Task: estimate the r²SCAN result for monoclinic NbSrCsO4 (P2_1/m).
Answer: cell volume (14 atoms) 312.9 Å³

Task: estimate the r²SCAN result for monoclinic YTe2 (C2/m).
Answer: cell volume (12 atoms) 424.8 Å³ and volume per atom 35.40 Å³

Task: estimate the r²SCAN result for hexagonal CuKF4 (P-62m).
Answer: cell volume (Z = 3) 257.0 Å³

Q: What does r²SCAN give for cubic MgMoO4 (magnesium molybdate) (F-43m)?
A: The cell volume is 622.6 Å³, the number of formula units Z is 4 and the volume per atom is 25.94 Å³.

Task: estimate the HISS result for tetragonal NbHf2Sb (P4/mmm).
Answer: cell volume (Z = 1) 81.98 Å³ and volume per atom 20.50 Å³

Q: What does HSE06+D3(BJ) give for hexagonal HfSe2 (hafnium diselenide) (P6_3/mmc)?
A: The cell volume (Z = 2) is 141.6 Å³.

Task: estimate the optB86b-vdW result for B2 RuAl (Pm-3m).
Answer: cell volume (2 atoms) 26.72 Å³

Q: What does EAM (force field) give for orthorhombic Cu (copper) (Cmcm)?
A: The cell volume is 49.45 Å³ and the number of atoms in the cell is 4.

Task: estimate the GGA-PBEsol result for tetragonal Al4Rh3 (I4/mmm).
Answer: cell volume 204.1 Å³ and number of atoms in the cell 14

Task: estimate the PET-OMat-S (machine-learned potential) result for orthorhombic V2MoC (Cmcm).
Answer: cell volume (Z = 4) 182.7 Å³ and volume per atom 11.42 Å³

Q: What does r²SCAN+D4 give for CaCl2-type CaBr2 (Pnnm)?
A: The cell volume (6 atoms) is 194.7 Å³.

Q: What does HSE give for LiAgB2S4 (I-4)?
A: The cell volume (16 atoms) is 247.1 Å³.

Task: estimate the LDA result for cubic InHg2Li (Fm-3m).
Answer: cell volume (Z = 4) 321.0 Å³ and volume per atom 20.06 Å³

Task: estimate the r²SCAN result for orthorhombic TaAlRbO3F3 (Ima2).
Answer: cell volume (36 atoms) 517.0 Å³

Q: What does LDA give for Ga3AlSb2As2 (Pm)?
A: The cell volume is 199.7 Å³, the number of formula units Z is 1 and the volume per atom is 24.96 Å³.

Q: What does r²SCAN give for CeNi2Sn2 (I4/mmm)?
A: The cell volume is 204.3 Å³ and the number of atoms in the cell is 10.